Computed values

| Crystal | Symmetry | Functional | Result |
|---|---|---|---|
| Mg₇Zr₃As₄Se₆ | R3̄m | r²SCAN+rVV10 | cell volume V (hexagonal axes, Z = 3) 1229 Å³; volume per atom 20.48 Å³ |
| Y₂Sc₃Al₂N₇ | R3m | PBEsol | cell volume V (hexagonal axes) 472.4 Å³; number of formula units Z 3; volume per atom 11.25 Å³ |